First-principles data

compound & symmetry & method & remark & result \\
\hline
CdPo & F-43m & r²SCAN+rVV10 & - & unit cell volume 301.6 Å³; number of atoms in the cell 8; volume per atom 37.70 Å³ \\
HgCN2 & R-3m & DFT (r2SCAN) & - & unit cell volume (hexagonal axes) 170.4 Å³; number of atoms in the cell 12 \\
tungsten titanium molybdenum telluride (W2TiMoTe8) & P3m1 & rVV10 & - & unit cell volume 324.4 Å³; number of formula units Z 1 \\
potassium sodium magnesium oxide (KNaMgO2) & C2/c & DFT (r2SCAN) & - & unit cell volume (20 atoms) 302.0 Å³ \\
rubidium tin mercury telluride (Rb2SnHg2Te4) & C2/m & MS0 & - & unit cell volume 658.3 Å³; number of atoms in the cell 18; volume per atom 36.57 Å³ \\
Ni2AsBr & P-6m2 & DFT (r2SCAN) & - & unit cell volume (Z = 1) 65.58 Å³; volume per atom 16.39 Å³ \\
zinc-blende AlP & F-43m & PET-OMAD-S (machine-learned potential) & - & unit cell volume 163.7 Å³; number of formula units Z 4 \\
double perovskite Ba2GdSbO6 & - & DFT-PBE & - & unit cell volume 628.4 Å³; number of atoms in the cell 40; volume per atom 15.71 Å³ \\
nickel indium oxide (NiInO3) & Pnma & r²SCAN+U & - & unit cell volume 203.2 Å³; number of atoms in the cell 20 \\
vanadium carbide (V3C2) & P4/mbm & DFT (LDA) & - & unit cell volume 88.58 Å³; number of formula units Z 2; volume per atom 8.858 Å³ \\
In2Ga3As4P & Cm & DFT-PBEsol & - & unit cell volume 483.4 Å³; number of atoms in the cell 20; volume per atom 24.17 Å³ \\
TiTa2Mo intermetallic & F-43m & hybrid DFT (HSE06) & - & unit cell volume (Z = 4) 270.2 Å³ \\
Ti2VCN2 & P-3m1 & DFT-PBE & doubtful & unit cell volume (6 atoms) 56.75 Å³ \\
Pb9Sb8S21 & C2/c & SG4 & - & unit cell volume 3702 Å³; number of formula units Z 4 \\
thallium indium chloride (Tl2InCl3) & Cmmm & DFT-PBEsol & - & unit cell volume (12 atoms) 317.6 Å³; volume per atom 26.47 Å³ \\
VMo5Al2 intermetallic & P-4m2 & SevenNet-0 (machine-learned potential) & - & unit cell volume 121.4 Å³; number of atoms in the cell 8; volume per atom 15.18 Å³ \\
ScAlTaNbO8 & Cm & DFT-PBEsol & - & unit cell volume 304.9 Å³; number of atoms in the cell 24 \\
Sc2Al4As5Se & C2 & DFT-PBEsol & - & unit cell volume (24 atoms) 455.9 Å³ \\
Bi4AsPSe3S & Cm & HISS & - & unit cell volume (20 atoms) 542.8 Å³; volume per atom 27.14 Å³ \\
beryllium phosphide (BeP2) & C2/c & r²SCAN+rVV10 & - & unit cell volume (48 atoms) 754.6 Å³; volume per atom 15.72 Å³ \\
Ca2HgO2Cl2 & C2/m & DFT (r2SCAN) & - & unit cell volume 290.5 Å³; number of formula units Z 2 \\
CuCrRhSe4 & Imma & DFT (r2SCAN) & - & unit cell volume (Z = 4) 550.2 Å³ \\
Zr2Au4Zn3 & C2/m & hybrid DFT (HSE06) & - & unit cell volume (Z = 2) 317.8 Å³ \\
tin silicide (SnSi2) & I-4m2 & GFN1-xTB (tight binding) & - & unit cell volume (Z = 4) 301.6 Å³ \\